DFT results

We ran r²SCAN on BaCuIn2Sn in I4mm and found that its resistivity ρ_a at T = 300 K is 18 micro-ohm cm and its electrical resistivity along the c axis at 300 K is 44 micro-ohm cm.
We ran r²SCAN on La₃Mg₄Zn₄ in Immm and found that its partial DOS of La 5d states at E_F per eV and La atom is 1.54, its partial DOS of La 4f states at E_F per eV and La atom is 0.13 and its partial DOS of Zn 3d states at E_F per eV and Zn atom is 0.008.
When Ca5Pt2In in I4/mcm is calculated with r²SCAN, the ε′(633 nm) is -6.1 and the imaginary dielectric function ε_2(633 nm) is 14.
When BaBr₆Ge₂ in C2/m (at the lattice parameters of PbGe₂Br₆) is calculated with HSE06, the calculated energy gap is 3.27 eV.
We ran PET-MAD-S 1.6 (machine-learned potential) on PPt₃Y in P4mm and found that its formation energy is -1.11 eV per atom.
We ran r²SCAN on B₅CaLaO₁₀ in P2₁/c and found that its density of states effective mass for electrons is 29 m₀, its effective density of states in the conduction band at 300 K is 4e+21 per cm³, its energy offset of the second conduction band from the first is 0.00 eV, its effective mass of holes is 17 m₀, its hole density-of-states effective mass is 14 m₀ and its effective density of states in the valence band at 300 K is 1.3e+21 per cm³.
We ran r²SCAN+rVV10 on BiCePd in F4̄3m (300 K) and found that its upper cut-off frequency enclosing 50% of the integrated spectral thermal conductivity κ(ω) for 100 nm grains is 60 cm^-1 and its upper cut-off frequency enclosing 90% of the integrated spectral thermal conductivity κ(ω) for 100 nm grains is 97 cm^-1.
When the point defect V_Cl⁰ in a sheet of Cl₃Co (simulation box of 32 atoms) is calculated with r²SCAN, the calculated E_gap (HOMO-LUMO) is 0.121 eV.
We ran HSE06 on Li2RbPSeS3 in Cm and found that its calculated energy gap is 3.26 eV.
When BaCeO₈P₂ in C2/c is calculated with HSE06, the calculated energy gap is 3.11 eV.
When F₂Zn in Pbcn is calculated with HSE06, the calculated energy gap is 6.29 eV. In experiments on F2Zn (P42/mnm), the band gap is 7.0 eV.
We ran r²SCAN+rVV10 on O₃PbZr (0001) in R3̄ (outermost layer Pb, subsurface 3 O, from the bulk band edges) and found that its CBM depth below vacuum is 1.60 eV.
When Ga₃Mg₅Sr₂ in P4̄m2 is calculated with r²SCAN, the unscreened Drude plasma energy is 4.67 eV, the lowest bare plasma energy over all polarisations is 2.55 eV, the first (lowest) plasmon energy is 11.25 eV, the LSPR quality factor −ε′/ε″ (λ = 633 nm) is 0.17, the percentage of solar radiation absorbed by an opaque slab is 35 % and the visible transmittance T_vis at a film thickness of 10 nm is 19 %.
We ran r²SCAN on BaGeHfO₅ in C2/c and found that its strongest IR peak position is 542 cm^-1, its intensity of the strongest IR band is 1488 km/mol, its sum of IR intensities is 7217 km/mol and its highest longitudinal-optic (LO) polar mode frequency is 790 cm^-1.
We ran r²SCAN+rVV10 shifted to the HSE06 gap on GeSe₄Y₂ in Fd3̄m and found that its direct absorption coefficient at 589 nm is 31 per μm and its ideal PCE at 0.5 μm absorber thickness (direct transitions only) is 29.7 %.
We ran r²SCAN on CuInSe₂ in P3m1 and found that its ρ is 5.671 g/cm3, its mean distance to the closest neighbouring atom is 2.470 Å, its cell length a is 4.097 Å, its cell length c is 6.773 Å and its min. NN distance for Cu is 2.411 Å. Experiment gives CuInSe2 (chalcopyrite, I-42d) a density of 5.77 g/cm³.
We ran r²SCAN+U on H₂MnNpO₆ in P1̄ and found that its Mn 3d PDOS per atom integrated over occupied states is 4.8, its occupied Mn 3d band centre relative to the VBM is -3.51 eV, its Np 6d PDOS per atom integrated over occupied states is 1.7, its occupied Np 6d band centre relative to the VBM is -4.03 eV, its Np 5f PDOS per atom integrated over occupied states is 3.5 and its occupied Np 5f band centre relative to the VBM is -2.57 eV.
We ran r²SCAN on CsLiO₄S in P2₁/c and found that its total (electronic + ionic) dielectric constant is 6.5.
We ran r²SCAN on SrMgPd2Ge2 in P-3m1 and found that its plasma frequency ω_p is 5.22 eV, its RMS Fermi velocity is 7.33 ×10⁵ m/s, its interconnect figure of merit ρλ is 13.7 ×10⁻¹⁶ Ω m², its minimum plasma frequency is 2.51 eV, its largest principal value of ω_p is 6.14 eV and its ρ_0λ along the best axis is 10.2 ×10⁻¹⁶ Ω m².
We ran HSE06 on BaBr₆CsKMn in P3m1 and found that its calculated energy gap is 4.24 eV.
We ran r²SCAN on LaYIr4 in F-43m and found that its zz component of the La electric-field-gradient tensor in its principal axis system is 0.00 ×10²¹ V/m² and its zz component of the Y electric-field-gradient tensor in its principal axis system is 0.00 ×10²¹ V/m².
When Ge₂In₃MnY₃ in P6̄2m is calculated with r²SCAN, the maximum spin moment within an atomic sphere is 3.61 μB.
When WFeB in Pnma is calculated with r²SCAN, the atomic volume is 10.5 Å³ per atom.
When full-Heusler AlCo₂Mn (ε_biax = +2.4% in the (111) plane, all other strains zero) is calculated with PBEsol+DMFT, the largest long-lived d-shell local moment in the paramagnetic state is 3.336 μB and the instantaneous d-shell moment (maximum over sites) is 3.541 μB.